First-principles data

We ran r2SCAN on Co₅Si (No. 59) and found that its atomic volume is 11 Å^3/atom.